Formula; Symmetry; Functional; Result
Am₂MoN₄; Fddd; r2SCAN meta-GGA; "⟨q_Bader⟩(Am) 1.85 e; ⟨q_Bader⟩(Mo) 2.14 e; ⟨q_Bader⟩(N) -1.46 e"
Ca₃In₂N₄; C2/c; r2SCAN meta-GGA; "⟨q_Bader⟩(Ca) 1.47 e; ⟨q_Bader⟩(In) 1.30 e; ⟨q_Bader⟩(N) -1.75 e"
Rb4BeSb2; R-3m; r2SCAN+rVV10; "⟨q_Bader⟩(Rb) 0.73 e; ⟨q_Bader⟩(Be) 1.35 e; ⟨q_Bader⟩(Sb) -2.14 e"
CaGa₂Sc; Amm2; r2SCAN meta-GGA; "⟨q_Bader⟩(Ca) 1.34 e; ⟨q_Bader⟩(Sc) 1.47 e; ⟨q_Bader⟩(Ga) -1.40 e"
rubidium metaphosphate; Cmcm; r2SCAN meta-GGA; "⟨q_Bader⟩(Rb) 0.91 e; ⟨q_Bader⟩(P) 3.88 e; ⟨q_Bader⟩(O) -1.60 e"
AsSb₃Sn; Cc; r2SCAN+rVV10; "⟨q_Bader⟩(Sn) 0.36 e; ⟨q_Bader⟩(Sb) 0.02 e; ⟨q_Bader⟩(As) -0.43 e"
CaHgPb; P63/mmc; r2SCAN meta-GGA; "⟨q_Bader⟩(Ca) 1.40 e; ⟨q_Bader⟩(Hg) -0.71 e; ⟨q_Bader⟩(Pb) -0.69 e"
CuI₆Ru; C2/m; r2SCAN+U+rVV10; "⟨q_Bader⟩(Cu) 0.48 e; ⟨q_Bader⟩(Ru) 0.57 e; ⟨q_Bader⟩(I) -0.18 e"
GeMg₂Rh₅Si₂; P4/mbm; r2SCAN meta-GGA; "⟨q_Bader⟩(Mg) 1.65 e; ⟨q_Bader⟩(Rh) -1.03 e; ⟨q_Bader⟩(Ge) 0.23 e; ⟨q_Bader⟩(Si) 0.80 e"
Fe₆P₄Sc; P-6m2; r2SCAN meta-GGA; "⟨q_Bader⟩(Sc) 1.62 e; ⟨q_Bader⟩(Fe) 0.34 e; ⟨q_Bader⟩(P) -0.92 e"
Cu₄Ge₂Ni₃; P-62m; r2SCAN meta-GGA; "⟨q_Bader⟩(Ni) -0.04 e; ⟨q_Bader⟩(Cu) 0.02 e; ⟨q_Bader⟩(Ge) 0.02 e"
IrLa₂Si; P2₁/m; r2SCAN meta-GGA; "⟨q_Bader⟩(La) 1.32 e; ⟨q_Bader⟩(Ir) -1.96 e; ⟨q_Bader⟩(Si) -0.67 e"